First-principles data

r2SCAN gives LiSb3O8 [P21/c] an energy above hull of 0.0 meV/atom, a cohesive energy of 4.32 eV/atom, a density of 6.11 g/cm³ and a formation energy with spin-orbit coupling of -1.646 eV/atom. r2SCAN predicts that PdPt3Zn [P21/m] has an absorption of a small sphere in water (400 to 700 nm) of 16 μm²/μm³ and an absorption of a small sphere in water (700 to 1350 nm) of 3.4 μm²/μm³. r2SCAN gives SrW2Si2C [P4/mmm] a volume of 16.5 Å³/atom. LDA predicts that Mg4ZnCd3In4 [P-43m] has a volume of 22.8 Å³/atom.